Simulation summary

Crystal  Space group  Method  Result
cesium barium copper hydride Cs2BaCu2H6  C2/m  r2SCAN  distance between the nearest copper and hydrogen atoms 1.59 Å; distance between the nearest barium and hydrogen atoms 2.62 Å; distance between the nearest cesium and hydrogen atoms 3.12 Å
Zr-Zn-Ga compound ZrZnGa  Pnma  r2SCAN  distance between the nearest zinc and gallium atoms 2.45 Å; distance between the nearest zirconium and gallium atoms 2.89 Å
LaMgSn6  P4/mmm  r2SCAN  distance between the nearest magnesium and tin atoms 3.26 Å; closest Sn–Sn contact distance 3.26 Å; distance between the nearest lanthanum and tin atoms 3.34 Å
Bi3Mn2O7  P21  r2SCAN+U  distance between the nearest manganese and oxygen atoms 1.92 Å; distance between the nearest bismuth and oxygen atoms 2.10 Å
Ta4SiC2P  P-6m2  r2SCAN  distance between the nearest tantalum and carbon atoms 2.21 Å; distance between the nearest tantalum and phosphorus atoms 2.56 Å; distance between the nearest tantalum and silicon atoms 2.63 Å
Sr-Ni-Cu-Zn compound Sr2NiCu6Zn  C2/m  r2SCAN  closest Cu–Cu contact distance 2.40 Å; distance between the nearest nickel and copper atoms 2.41 Å; distance between the nearest copper and zinc atoms 2.45 Å; distance between the nearest strontium and copper atoms 3.05 Å
barium cobalt fluoride BaCoF4  Cc  r2SCAN+U  distance between the nearest cobalt and fluorine atoms 1.99 Å; distance between the nearest barium and fluorine atoms 2.63 Å
K7Ta(SO4)6  R-3  r2SCAN  distance between the nearest sulfur and oxygen atoms 1.46 Å; distance between the nearest tantalum and oxygen atoms 1.97 Å; distance between the nearest potassium and oxygen atoms 2.67 Å
copper silicide Cu2Si  Cm  r2SCAN  distance between the nearest copper and silicon atoms 2.40 Å
C15H17IO3  P-1  r2SCAN+rVV10  distance between the nearest carbon and hydrogen atoms 1.08 Å; distance between the nearest carbon and oxygen atoms 1.24 Å; closest C–C contact distance 1.38 Å; distance between the nearest carbon and iodine atoms 2.08 Å
Sr-Mg-Rh compound Sr3MgRh3  Cmcm  r2SCAN  closest Rh–Rh contact distance 2.61 Å; distance between the nearest magnesium and rhodium atoms 2.66 Å; distance between the nearest strontium and rhodium atoms 3.04 Å
RbFeSbF6  P1  r2SCAN+U  distance between the nearest iron and fluorine atoms 1.91 Å; distance between the nearest antimony and fluorine atoms 2.01 Å; distance between the nearest rubidium and fluorine atoms 2.78 Å